First-principles data

With r2SCAN with HSE06 band edges, we obtain for a N_{O} center in B6 Ba2 Mg1 O12 [#148] (site (0.05, 0.22, 0.41), multiplicity 18, Wyckoff letter f) a transition level below conduction band (+1/0) of 6.85 eV, a transition level above valence band (0/-1) of 2.56 eV and a transition level below conduction band (0/-1) of 4.63 eV.
With r2SCAN with HSE06 band edges, we obtain for a La_{Sr} center in O4 Sn1 Sr2 [#64] a transition level below conduction band (+1/0) of 0.02 eV.
With r2SCAN with HSE06 band edges, we obtain for a F_{O} center in Ba1 O21 V8 [#2] (2i site at (0.32, 0.69, 0.74)) (remark: further charges may be stable) a transition level below conduction band (+1/0) of 0.05 eV.
With DD-RSH-CAM, we obtain for vanadium at the Y position in Cs3 O8 P2 Y1 [#4] (Wyckoff position 2a (0.16, 0.15, 0.66)) a transition level below conduction band (+2/+1) of 8.18 eV, a transition level above valence band (+1/0) of 2.68 eV, a transition level below conduction band (+1/0) of 6.13 eV, a transition level above valence band (0/-1) of 5.97 eV and a transition level below conduction band (0/-1) of 2.84 eV.